Calculated properties

orthorhombic GaRhS3 (Pnma) (evaluated at temperature T = 300 K) was studied in r2SCAN, where its median velocity of phonons carrying heat along the best-conducting direction equals 2.2 km/s and its median lifetime of heat-carrying phonons along the direction of highest thermal conductivity equals 32 ps.
Within r2SCAN+rVV10, hexagonal aluminum monotelluride (P6_3/mmc) (evaluated at temperature T = 300 K) is found to have a median velocity of phonons carrying heat along the best-conducting direction of 1.6 km/s and a median lifetime of heat-carrying phonons along the direction of highest thermal conductivity of 48 ps.
Within r2SCAN+rVV10, CsGdZnSe3 (Cmcm) (at 300 K) is found to have a κ-weighted median phonon group velocity for transport along the least conductive direction of 0.91 km/s and a median phonon scattering time for heat-carrying modes in the direction of poorest heat conduction of 15 ps.
Within r2SCAN, rhombohedral SrMg3(CO3)4 (R32) (evaluated at temperature T = 600 K) is found to have a median v_g of heat-carrying phonons of 2.6 km/s.
Within r2SCAN+rVV10, beta-indium monoselenide (evaluated at temperature T = 600 K) is found to have a median velocity of phonons carrying heat along the best-conducting direction of 1.3 km/s and a median lifetime of heat-carrying phonons along the direction of highest thermal conductivity of 19 ps.
Within r2SCAN+rVV10, rhombohedral PtP2S6 (R3) (evaluated at temperature T = 600 K) is found to have a κ-weighted median phonon group velocity for transport along the least conductive direction of 1.8 km/s and a median phonon scattering time for heat-carrying modes in the direction of poorest heat conduction of 23 ps.
Within r2SCAN+rVV10, PbSnS3 (Pnma) (at 600 K) is found to have a κ-weighted median phonon group velocity for transport along the least conductive direction of 1.2 km/s and a median phonon scattering time for heat-carrying modes in the direction of poorest heat conduction of 13 ps.
Within r2SCAN+U, orthorhombic BiMn2O2(PO4) (Pnma) (evaluated at temperature T = 300 K) is found to have a median v_g of heat-carrying phonons of 2.0 km/s.
Within r2SCAN, CaPtGeO6 (P-31c) (at 300 K) is found to have a κ-weighted median phonon group velocity for transport along the least conductive direction of 1.8 km/s and a median phonon scattering time for heat-carrying modes in the direction of poorest heat conduction of 15 ps.
trigonal PbAlIO6 (P312) (evaluated at temperature T = 300 K) was studied in r2SCAN, where its median velocity of phonons carrying heat along the best-conducting direction equals 1.9 km/s and its median lifetime of heat-carrying phonons along the direction of highest thermal conductivity equals 5.8 ps.
Within r2SCAN+rVV10, cubic La3Cu3Bi4 (I-43d) (evaluated at temperature T = 300 K) is found to have a median v_g of heat-carrying phonons of 1.9 km/s.
tetragonal Ba2ZrTe2S2 (I4/mmm) (evaluated at temperature T = 600 K) was studied in r2SCAN+rVV10, where its κ-weighted median phonon group velocity for transport along the least conductive direction equals 1.7 km/s and its median phonon scattering time for heat-carrying modes in the direction of poorest heat conduction equals 7.9 ps.
Within r2SCAN, triclinic CuVO3F (P-1) (evaluated at temperature T = 600 K) is found to have a median velocity of phonons carrying heat along the best-conducting direction of 2.7 km/s and a median lifetime of heat-carrying phonons along the direction of highest thermal conductivity of 1.8 ps.
Within r2SCAN, monoclinic ThTa2O7 (C2/m) (evaluated at temperature T = 300 K) is found to have a median velocity of phonons carrying heat along the best-conducting direction of 2.7 km/s and a median lifetime of heat-carrying phonons along the direction of highest thermal conductivity of 1.7 ps.
Within r2SCAN+rVV10, monoclinic Ba2InBiO (P2_1/m) (evaluated at temperature T = 300 K) is found to have a median velocity of phonons carrying heat along the best-conducting direction of 1.3 km/s and a median lifetime of heat-carrying phonons along the direction of highest thermal conductivity of 14 ps.
rhombohedral BaCo(PO4)2 (R-3) (evaluated at temperature T = 600 K) was studied in r2SCAN+U, where its κ-weighted median phonon group velocity for transport along the least conductive direction equals 2.2 km/s and its median phonon scattering time for heat-carrying modes in the direction of poorest heat conduction equals 7.6 ps.